crystal  symmetry  functional  unit-cell volume (hexagonal axes) [Å³]  number of atoms in the cell
Au3AsSe3  R3c  SevenNet-l3i5+D3(BJ) (machine-learned potential)  952.1  42